Simulation summary

crystal, space group, method, result
orthorhombic GeSiO4, C2221, PBE, unit cell volume (24 atoms) 365.3 Å³
half-Heusler TiNiSn, -, PW91, volume of the unit cell 211.0 Å³; number of atoms in the cell 12
rhombohedral YbMg(CO3)2, R-3, r²SCAN, unit cell volume (hexagonal axes) 322.2 Å³; number of atoms in the cell 30
monoclinic AgGaTe2, P21/c, PET-OMat-S (machine-learned potential), cell volume (16 atoms) 498.2 Å³
body-centered tetragonal Sn, I4/mmm, SCAN, unit cell volume 53.89 Å³; number of atoms in the cell 2
Ge3SSe5, P3m1, rVV10, unit-cell volume 209.2 Å³; number of atoms in the cell 9
monoclinic GdFe2Ni6Si3, C2/c, PBE+U, unit cell volume (48 atoms) 600.5 Å³; volume per atom 12.51 Å³
monoclinic Zr2CoNi, P21/m, r²SCAN, unit cell volume (Z = 2) 130.8 Å³
orthorhombic Ca3AlAs3, Pnma, r²SCAN, volume of the unit cell (28 atoms) 688.5 Å³
rhombohedral BiSb3S6, R3m, LDA, "unit cell volume (hexagonal axes, 30 atoms) 699.7 Å³"
CsCu4S3, P4/mmm, PBE, cell volume 155.0 Å³; number of formula units Z 1
WC-type WN, -, PBE, cell volume 20.64 Å³; number of atoms in the cell 2; volume per atom 10.32 Å³